Computed values

CuAl2PN4 (space group I-4) was studied in r²SCAN, where its modulus of rigidity equals 126 GPa and its Young's modulus equals 318 GPa.

magnesium sulfide (space group P63mc) was studied in r²SCAN, where its maximum longitudinal piezoelectric coefficient e_33* equals 0.43 C/m2, its highest longitudinal piezoelectric charge constant d equals 7.2 pC/N, its maximum piezoelectric strain constant in shear equals 10.3 pC/N, its magnitude of the hydrostatic piezoelectric strain constant equals 0.3 pC/N, its maximum longitudinal piezoelectric voltage coefficient equals 117 mV m/N and its highest thickness coupling coefficient k_t² equals 3.2 %.

silver metagermanate (space group P212121) was studied in r²SCAN, where its principal component of the electric field gradient at the germanium site equals -6.85 ×10²¹ V/m², its electric field gradient asymmetry η at the germanium nucleus equals 0.83, its magnitude of the Ge quadrupole coupling constant equals 32.5 MHz and its highest nuclear quadrupole resonance frequency of germanium equals 5.09 MHz.

BaNbN2 (space group P4/nmm) was studied in a learned potential, on a structure that the potential relaxed and DFT didn't, where its mean atomic volume of the structure optimised with a machine-learned potential and not with DFT equals 16.82 Å³ per atom, its formation energy from a machine-learning potential on its own relaxed structure without DFT relaxation equals -1.029 eV per atom and its MLIP energy above competing phases (MLIP-relaxed structure, no DFT relaxation) equals 140 meV per atom.

Neutral Ga_Ge in YGaGe (space group P3m1) (24 atoms per supercell) was studied in r²SCAN, where its average outward relaxation of the first-neighbor shell around the defect equals -0.042 Å and its greatest distance moved by any host atom equals 0.052 Å.

CdSiAsP (space group I212121) was studied in r²SCAN, where its bulk modulus B equals 75 GPa.

Within r2SCAN+rVV10, C13H17BrO3 (space group P21) is found to have a number of electrons in occupied 4p states per Br atom of 5.0 and a centroid of the occupied Br 4p PDOS (E_VBM = 0) of -2.67 eV.

Within r²SCAN, Sc2Mg (space group Cmcm) is found to have a perceptual lightness L* of 81, a CIE a* of 0.00, a CIELAB b* of 3 and a CIELAB chroma C* of 3.

Within r²SCAN, Pd3Si (space group Pnma) is found to have a number of electrons in occupied 4d states per Pd atom of 9.3, a centroid of the occupied Pd 4d PDOS (E_F = 0) of -3.26 eV, a number of electrons in occupied 3p states per Si atom of 2.6 and a centroid of the occupied Si 3p PDOS (E_F = 0) of -4.71 eV.

Within r²SCAN, NaMgZnF6 (space group P42nm) is found to have a magnitude of the Mg quadrupole coupling constant of 2.51 MHz, a highest nuclear quadrupole resonance frequency of magnesium of 0.752 MHz, a principal component of the electric field gradient at the zinc site of -4.39 ×10²¹ V/m², an electric field gradient asymmetry η at the zinc nucleus of 0.53, a magnitude of the Zn quadrupole coupling constant of 12.9 MHz and a highest nuclear quadrupole resonance frequency of zinc of 3.70 MHz.

3R-WS2 (space group R3m) (at 300 K) was studied in r2SCAN+rVV10, where its 50% thermal conductivity accumulation frequency equals 104 1/cm and its 90% thermal conductivity accumulation frequency equals 141 1/cm.

Within r2SCAN+rVV10, Ra5SiI5 (space group C2/m) is found to have a number of electrons in occupied 3p states per Si atom of 4.4, a centroid of the occupied Si 3p PDOS (E_F = 0) of -1.30 eV, a number of electrons in occupied 5p states per I atom of 5.7 and a centroid of the occupied I 5p PDOS (E_F = 0) of -5.23 eV.

Within r2SCAN+U+rVV10, Cu2FeI4 (space group I-42m) is found to have an electron effective mass m_n* (density of states) of 7.4 m₀, a N_c at 300 K of 5e+20 per cm³, a CB1–CB2 separation within the CBM spin channel of 0.04 eV, an effective mass (holes) of 2.3 m₀, a m*_DOS,h of 4.8 m₀ and an effective DOS N_v (T = 300 K) of 2.6e+20 per cm³.

In experiments on NaAlAs2O7 (monoclinic), the density is 4.02 g/cm³ (directly measured density). NaAlAs2O7 (space group P21/c) was studied in r²SCAN, where its energy above the ground-state hull equals 0.0 meV per atom, its cohesion energy equals 4.71 eV per atom and its crystallographic density D_x equals 4.03 g cm⁻³.

Within DFT-LDA, B2PAs (space group P-4m2) (pressurized to 4 GPa) (remark: doubtful) is found to have an average electronic part of the relative permittivity of 9.475 and a n_∞ (orientational average) of 3.078.

Ca2Y3O2N2H (space group I4/mmm) was studied in r2SCAN+rVV10, where its E_form equals -2.12 eV per atom.